When a (010)-oriented surface of AgInSTe in Cc (4.3 Å film) is calculated with DFT-LDA, the calculated band-gap energy is 1.85 eV.
We ran r2SCAN+rVV10 with HSE06 band edges on the Cu2HgSiTe4(001)/Ge(100) interface and found that its valence band step from the substrate to the film is -0.68 eV and its conduction band step from the substrate to the film is -0.65 eV.
We ran r2SCAN+rVV10 on Cs4La3CeS8 in R-3m and found that its electron DOS effective mass is 1.0 mₑ, its CB effective density of states at 300 K is 2.5e+19 cm^-3, its splitting between the lowest CB and the next like-spin CB is 0.00 eV, its energy of the opposite-spin conduction band minimum above the CBM is 0.03 eV, its valence band DOS mass is 15 mₑ and its Nv at 300 K is 1.5e+21 cm^-3.
When Cs2CeW3O12 in R-3m is calculated with r2SCAN shifted to the HSE06 gap, the refractive index n (λ → ∞) is 2.15, the electronic dielectric constant is 4.64, the index of refraction at 589 nm is 2.25, the long-wavelength birefringence is 0.095, the optical anisotropy Δn (589 nm) is 0.111 and the Abbe number Vd is 16.
When InTeS in Cmcm is calculated with HSE06 hybrid DFT, the calculated band gap with SOC is 0.00 eV.
We ran HSE06 hybrid DFT on positive charge carriers (holes) in half-Heusler HoAuSn and found that its thermoelectric power (TEP) at 300 K with doping of 1e+18 per cubic centimetre is 300 μV/K, its thermoelectric power (TEP) at 300 K with doping of 1e+19 per cubic centimetre is 294 μV/K, its thermoelectric power (TEP) at 300 K with doping of 1e+20 per cubic centimetre is 119 μV/K and its thermoelectric power (TEP) at 300 K with doping of 1e+21 per cubic centimetre is 28 μV/K.
We ran HSE06 hybrid DFT on LaAlTiO5 in C2/c (-3% biaxial strain in the (001) plane) and found that its unit cell dimension a is 6.641 Å, its b is 8.673 Å, its cell length c is 7.162 Å, its density ρ is 5.085 g cm⁻³, its mean distance to the closest neighbouring atom is 1.868 Å and its min. La–1NN distance is 2.279 Å.
We ran r2SCAN+rVV10 on CsEuBi in P4/nmm and found that its dE_g/dP is 166 meV/GPa, its calculated dE_g/d ln V is -2.68 eV, its calculated V(∂Eg^dir/∂V) is -2.48 eV, its slope of ln(magnetic moment) vs. ln(volume) is 0.00 and its bulk modulus −V(∂P/∂V) is 16.2 GPa.